Calculated properties

MnZnP$_{2}$O$_{7}$ in P2$_{1}$/c (T = 600 K) was studied in r²SCAN+U, where its phonon frequency at 50% of cumulative κ$_{lat}$ (grain size 100 nm) equals 64 1/cm and its phonon frequency at 90% of cumulative κ$_{lat}$ (grain size 100 nm) equals 350 1/cm.

HgBeTe2 in Pna21 was studied in r²SCAN and r²SCAN+rVV10 (remark: signs depend on the cell's orientation), where its r33 (electronic contribution) equals 5.41 pm/V, its r23 (electronic contribution) equals -2.30 pm/V, its r51 (electronic contribution) equals -1.81 pm/V, its r42 (electronic contribution) equals -2.32 pm/V and its r13 (electronic contribution) equals -1.97 pm/V.

Within HSE06, Ti4CdON2 in P-6m2 is found to have a calculated band gap of 0.0 eV.

Y$_{4}$SbAsTe$_{2}$ in P2/m was studied in r²SCAN+rVV10, where its interband part of Im ε(ω) at a photon energy of 0.5 eV equals 8.5, its interband part of Im ε(ω) at a photon energy of 0.75 eV equals 7.0, its interband part of Im ε(ω) at a photon energy of 1 eV equals 6.0, its interband part of Im ε(ω) at a photon energy of 1.25 eV equals 3.7, its interband part of Im ε(ω) at a photon energy of 1.5 eV equals 2.6 and its interband part of Im ε(ω) at a photon energy of 2 eV equals 4.2.

VZnCd2In3 in C2/m was studied in PBEsol (remark: without LO-TO splitting), where its highest optical phonon frequency at Γ equals 217 1/cm.

Within r²SCAN+rVV10, KSbPo$_{2}$ in C2/c is found to have an energy separation between the two highest valence bands of 0.04 eV.

Within r²SCAN with HSE06 band edges, a missing Co atom in TaCoSr$_{2}$O$_{6}$ in Fm$\bar{3}$m (optimal growth conditions for forming the defect) (remark: further charges may be stable) is found to have a defect formation energy at mid-gap of 3.53 eV.

Within r2SCAN, Zn$_{2}$AgMg$_{5}$ in I4/mcm is found to have a C$_{abs}$/V of a small sphere in water (400–700 nm) of 7.0 μm²/μm³ and a C$_{abs}$/V of a small sphere in water (700–1350 nm) of 1.2 μm²/μm³.